Calculated properties

Ga1.5V0.5O3 in R-3c, randomly mixed alloy | r²SCAN+U | avg. NN spacing (V–O): 2.02 Å | avg. NN spacing (Ga–O): 2.00 Å
Cu0.25Ni0.75Nb2O6 in Pbcn, randomly mixed alloy | r²SCAN+U | avg. NN spacing (Ni–O): 2.07 Å | avg. NN spacing (Cu–O): 2.07 Å
Mn0.5Mg0.5Se in P63mc, randomly mixed alloy | r²SCAN+rVV10 | avg. NN spacing (Mg–Se): 2.56 Å | avg. NN spacing (Mn–Se): 2.53 Å
V0.15W0.85S2 in R3m, randomly mixed alloy | r²SCAN+rVV10 | avg. NN spacing (W–S): 2.40 Å | avg. NN spacing (V–S): 2.36 Å
B0.067Ga0.933N in P63mc, randomly mixed alloy | r2SCAN | avg. NN spacing (Ga–N): 1.94 Å | avg. NN spacing (B–N): 1.67 Å
BeTe0.631Se0.369 in F-43m, random alloy | r2SCAN | avg. NN spacing (Be–Te): 2.43 Å | avg. NN spacing (Be–Se): 2.28 Å
Mg2Ge0.371Si0.629 in Fm-3m, randomly mixed alloy | r2SCAN | avg. NN spacing (Mg–Ge): 2.75 Å | avg. NN spacing (Mg–Si): 2.75 Å